CmVO4 [I41/amd]
functional: r2SCAN shifted to the HSE06 gap
refractive index at 589 nm (across c): 2.08
refractive index at 589 nm (along c): 2.23

C7H19Cl2CuN3 [P-1]
functional: r2SCAN+rVV10 shifted to the HSE06 gap
refractive index at 589 nm (nearly perpendicular to the bc plane): 1.64
refractive index at 589 nm (at 8° from c): 1.67
refractive index at 589 nm (at 3° from b): 1.73

Ba2BiNbO6 [C2/m]
functional: r2SCAN shifted to the HSE06 gap
refractive index at 589 nm (along b): 2.35
refractive index at 589 nm (at 6° from a): 2.35
refractive index at 589 nm (nearly perpendicular to the ab plane): 2.36

Rb4Ac3InO8 [R-3m]
functional: r2SCAN shifted to the HSE06 gap
refractive index at 589 nm (across c): 1.95
refractive index at 589 nm (along c): 1.86